| crystal | symmetry | functional | result |
|---|---|---|---|
| ZnInAl | P4/nmm | PET-OMAD-S (machine-learned potential) | unit cell volume 113.8 Å³; number of formula units Z 2 |
| Sr4P3N | Cm | r2SCAN | unit cell volume 501.4 Å³; number of atoms in the cell 16 |